According to r2SCAN, the (1 0 0) monoclinic Au$_3$Sn$_2$Sb surface (C2/c) (10.2 Å film) has a density of states within about 0.2 eV of the Fermi level of 0.291 states/eV per atom.
According to r2SCAN, cubic PtNi$_7$ (Fm-3m) has a density of states within about 0.2 eV of the Fermi level of 1.086 states/eV per atom, a spin polarisation near the Fermi level of -74.03 % and a largest spin moment on one atom of 0.882 μB.
According to AM05, tetragonal MgGa$_6$Al (P4/mmm) (at 5 GPa) has a density of states within about 0.2 eV of the Fermi level of 0.355 states/eV per atom.
According to PBEsol, the (010) surface of Y2IrSi (Amm2) (8.3 Å film) has a density of states within about 0.2 eV of the Fermi level of 0.807 states/eV per atom.